- hexagonal FePdS2 (P-6m2): DFT (LDA) (remark: doubtful) cell volume 56.75 Å³, number of atoms in the cell 4